## trigonal Cs2AgRhCl6 [No. 164], under biaxial strain of -2% in the (10-10) plane
r2SCAN results
frequency of the lowest Γ-point optical mode (negative values denote imaginary frequencies): 40.29 cm^-1
orientationally averaged electronic relative permittivity ε_r,∞: 3.258
mean long-wavelength refractive index: 1.805

## tetragonal HfSiO4 (hafnium silicate) [No. 141], boron–titanium defect pair (BSi–TiHf)
HSE06 results
remark: shallow levels aren't counted
minimum stable charge: -3 e

## orthorhombic Zn7P10 [No. 43], nitrogen-for-phosphorus substitution (NP), 16b position, fractional coordinates 0.04, 0.44, 0.86, optimal growth conditions for forming the defect
r²SCAN with HSE06 band edges results
formation energy in the +2 charge state with the Fermi level at the valence band maximum: 1.61 eV
formation energy in the 0 charge state with the Fermi level at the valence band maximum: 1.49 eV
formation energy in the -1 charge state with the Fermi level at the valence band maximum: 3.80 eV
formation energy in the -2 charge state with the Fermi level at the valence band maximum: 5.53 eV

## Ta3NbW2 [P4/mmm]
HSE06 results
theoretical VBM–CBM gap: 0.00 eV

## NiAl2Cr3S8 [R3m]
r2SCAN results
mean atomic volume: 17.3 Å^3/atom

## schreibersite (triiron phosphide)
r²SCAN, at 300 K with vibrations results
mean atomic volume: 11.5 Å^3/atom

## triclinic Al3In3N3P2As [No. 1]
PBEsol results
formation enthalpy: -0.37 eV atom⁻¹

## matlockite-type bismuth oxyiodide
SCAN results
formation enthalpy: -0.90 eV atom⁻¹

## Ca4Au2Bi5 [P2/m]
r²SCAN+rVV10 results
3d-projected local density of states at the Fermi level per eV per calcium atom: 0.23
5d-projected local density of states at the Fermi level per eV per gold atom: 0.044
6s-projected local density of states at the Fermi level per eV per bismuth atom: 0.027
6p-projected local density of states at the Fermi level per eV per bismuth atom: 0.47

## tetragonal Pb4CdTeSe4 [No. 87]
B1WC results
remark: doubtful: it includes the strain energy of another functional's geometry
enthalpy of mixing ΔH_mix from the I4/m end members Pb4CdTe5 and Pb4CdSe5: 12.76 meV per atom

## orthorhombic Y2Ir [No. 62]
r2SCAN results
4d-projected local density of states at the Fermi level per eV per yttrium atom: 1.11
5d-projected local density of states at the Fermi level per eV per iridium atom: 0.24

## tetragonal Mg3Bi [No. 139]
r2SCAN results
spectral width of the indefinite-permittivity range: 0.00 eV
interband ε_2 averaged over 800–2500 nm: 33

## matlockite-type CeOBr
r²SCAN+rVV10 results
∂E_g/∂p: -42.1 meV/GPa
theoretical band-gap deformation potential dE_g/d ln V: 1.92 eV
theoretical a_V (lowest direct gap): 1.91 eV
volume dependence of the magnetic moment, ∂ln m/∂ln V: 0.02
inverse volume compressibility: 45.6 GPa

## Ag2FeAlO4 [P-3m1]
r²SCAN+SOC results
MAE: 0.15 meV per magnetic atom

## TiTa2Mn [P4/mmm]
r2SCAN results
frequency of the lowest Γ-point optical mode (negative values denote imaginary frequencies): 102.7 cm^-1

## Ta5Ni4P4 [I4/m]
r2SCAN results
centroid of the Ta-projected phonon DOS: 141 cm^-1
centroid of the Ni-projected phonon DOS: 205 cm^-1
centroid of the P-projected phonon DOS: 366 cm^-1